DFT results

Formula & Space group & Functional & Lowest optical phonon at the zone centre (negative if imaginary) [cm⁻¹] \\
\hline
Cd2Zn2Se3Te & C2 & r2SCAN & 48.82 \\